First-principles data

According to r2SCAN, PtAuZn6 (C2/m) has an energy above hull of 83 meV/atom, a cohesive energy of 2.47 eV/atom, a states at Fermi level of 0.24 per eV per atom, an unenhanced Sommerfeld coefficient of 4.56 mJ/(mol K²), a density of 11.03 g/cm³ and a formation energy with spin-orbit coupling of -0.221 eV/atom.

At the r2SCAN level, Au1 Ti6 Zn1 (Pm-3) shows an energy above hull of 10 meV/atom, a cohesive energy of 4.38 eV/atom, a states at Fermi level of 1.07 per eV per atom, an unenhanced Sommerfeld coefficient of 20.16 mJ/(mol K²), a density of 7.00 g/cm³ and a formation energy with spin-orbit coupling of -0.271 eV/atom.